DFT results

MACE-MPA-0 (machine-learned potential) run on Sc4Al3Cu (space group Im-3m, no. 229) finished: formation energy per atom = -0.40 eV atom⁻¹
r2SCAN+rVV10 run on AgHgSI (space group P212121) finished: formation energy per atom = -0.26 eV atom⁻¹
WC run on ordered Hf0.5Zr0.5C (space group I41/amd, no. 141) (remark: doubtful: it includes the strain energy of another functional's geometry) finished: formation energy per atom = -0.99 eV atom⁻¹
PBE run on YCo2B2 (space group C2/c, no. 15) finished: formation energy per atom = -0.53 eV atom⁻¹
r2SCANh run on CsMg2Se2Br (space group Pmc21, no. 26) finished: formation energy per atom = -1.65 eV atom⁻¹
r2SCAN+rVV10 run on Pb(OH)2 (lead hydroxide) (space group P31m, no. 157) finished: formation energy per atom = -1.07 eV atom⁻¹; vs experimental value: Pb(OH)2 (phase not stated): formation enthalpy = -514.5 kJ/mol, or -1.066 eV/atom (298.15 K)
r2SCAN run on genthelvite (Zn4Be3Si3O12S) finished: formation energy per atom = -2.52 eV atom⁻¹
PBEsol run on La3LuS4 (space group Pm-3m) finished: formation energy per atom = -2.10 eV atom⁻¹
r2SCAN+rVV10 run on TlNbO4 (space group I41md, no. 109) finished: formation energy per atom = -2.00 eV atom⁻¹
r2SCAN run on Pt4Cd2Si (space group P4/mmm, no. 123) finished: formation energy per atom = -0.53 eV atom⁻¹
r2SCAN+rVV10 run on Y7Ru2N4 (space group I4/mmm, no. 139) finished: formation energy per atom = -1.36 eV atom⁻¹
r2SCAN+U run on CoMnO3(OH) (space group Pc, no. 7) finished: formation energy per atom = -1.42 eV atom⁻¹